Calculated properties

Compound; Symmetry; Theory; Result; lab value
monoclinic LaAs2; #9; r2SCAN meta-GGA; "energy above the convex hull 0.0 meV/atom; E_coh 4.46 eV per atom; calculated density 6.25 g cm⁻³"; LaAs2 (high-temperature LaAs2 type (above 750 C), C2/c): density 6.389 g/cm³ (B2/b setting, gamma = 135.16 deg, X-ray diffraction)
rhombohedral K2Cu2OsO6; #166; r2SCAN+U; "energy above the convex hull 93 meV/atom; calculated density 5.31 g cm⁻³; formation energy per atom including spin-orbit coupling -1.257 eV per atom"; -